| crystal | space group | theory | remark | result |
|---|---|---|---|---|
| monoclinic CdSn₂As₂ | #5 | r²SCAN+rVV10 | - | unit-cell volume 4690 Å³; number of atoms in the cell 160; volume per atom 29.31 Å³ |
| Ba2CdBiAs | Cmc21 | r²SCAN+SOC | - | unit cell volume (Z = 4) 727.8 Å³ |
| triclinic NH₂S₂Cl₃ | #1 | r²SCAN+D4 | - | conventional cell volume (Z = 1) 169.4 Å³ |
| rock-salt tin monoselenide | #225 | rev-vdW-DF2 | - | cell volume V 218.8 Å³; number of atoms in the cell 8 |
| tetragonal ScZrGe₂As₂ | #99 | PET-MAD-S 1.6 (machine-learned potential) | - | unit cell volume (Z = 1) 115.4 Å³; volume per atom 19.24 Å³ |
| tetragonal Co₂NiBe₃ | #129 | r2SCAN | - | unit cell volume 102.4 Å³; number of atoms in the cell 12 |
| Sn2Se3S | R-3m | MACE-MPA-0 (machine-learned potential) | - | unit cell volume (hexagonal axes, 36 atoms) 969.2 Å³ |
| orthorhombic Ca₂IrO₃ | #71 | r2SCAN | - | unit-cell volume (12 atoms) 156.3 Å³; volume per atom 13.02 Å³ |
| Ca2PoTe | P4/mmm | r²SCAN+D4 | - | cell volume V 133.8 Å³; number of atoms in the cell 4 |
| cubic ScAlBr₆ | #225 | PET-MAD-S 1.6+D3(BJ) (machine-learned potential) | - | volume of the unit cell 1075 Å³; number of atoms in the cell 32 |
| monoclinic Lu₂Ru₃B₁₀ | #10 | PBE | - | unit cell volume (15 atoms) 145.2 Å³; volume per atom 9.680 Å³ |
| monoclinic CdHg₂TeSSe | #4 | r2SCAN | - | unit cell volume 359.2 Å³; number of atoms in the cell 12 |
| hexagonal Sc₄AuSnC₂ | #187 | r2SCAN | - | volume of the unit cell 140.1 Å³; number of atoms in the cell 8; volume per atom 17.51 Å³ |
| monoclinic ordered YSc₀.₅Al₀.₅Ga₂N₄ | #12 | PET-MAD-S 1.6 (machine-learned potential) | - | conventional cell volume 352.4 Å³; number of atoms in the cell 32; volume per atom 11.01 Å³ |
| KIO4 | I41/a | HSE06 | - | conventional cell volume (Z = 4) 429.1 Å³ |
| orthorhombic LuAuSe₂ | #62 | r²SCAN+rVV10 | - | volume of the unit cell 395.7 Å³; number of atoms in the cell 16 |
| orthorhombic GdNiGe | #62 | r2SCAN | - | unit cell volume 216.0 Å³; number of formula units Z 4 |
| hexagonal Mn₄AgC₂As | #187 | r2SCAN | - | unit cell volume (Z = 1) 94.97 Å³; volume per atom 11.87 Å³ |
| α-gallium(III) oxide | - | PBEsol | - | volume of the unit cell (hexagonal axes, 30 atoms) 292.1 Å³ |
| orthorhombic Rh₃Al | #59 | r2SCAN | - | unit cell volume 109.8 Å³; number of formula units Z 2; volume per atom 13.72 Å³ |
| orthorhombic CoIrAl₂O₈ | #71 | OFR2 | doubtful | volume of the unit cell (Z = 2) 224.0 Å³; volume per atom 9.333 Å³ |
| CaB4O7 | P21/c | revPBE | - | volume of the unit cell (Z = 8) 1023 Å³ |
| B2 ruthenium aluminide | #221 | TM | - | unit-cell volume (2 atoms) 26.43 Å³ |
| roquesite (copper indium sulfide) | - | WC | - | volume of the conventional unit cell (16 atoms) 338.8 Å³ |
| InAlPAs | Pmn21 | r2SCAN | - | volume of the unit cell (8 atoms) 193.5 Å³ |
| monoclinic LiRuO₃ | #15 | r2SCAN | - | unit cell volume (40 atoms) 439.6 Å³ |
| tetragonal AgCuGa | #107 | PBEsol | - | unit cell volume 86.27 Å³; number of atoms in the cell 6 |
| rhombohedral Sr₂AuP | #160 | r²SCAN+D4 | - | unit cell volume (hexagonal axes, Z = 3) 378.6 Å³; volume per atom 31.55 Å³ |
| cubic SnSi₃C₄ | #215 | r2SCAN | - | conventional cell volume 92.70 Å³; number of formula units Z 1 |
| tetragonal InGaSc₂N₄ | #111 | PBE | - | unit-cell volume 114.0 Å³; number of formula units Z 1 |
| monoclinic chromium difluoride | #12 | PBE | - | unit cell volume 325.7 Å³; number of atoms in the cell 24 |
| rhombohedral IrZn₂Cu₄ | #160 | PET-OMat-S (machine-learned potential) | - | unit cell volume (hexagonal axes, 21 atoms) 275.5 Å³; volume per atom 13.12 Å³ |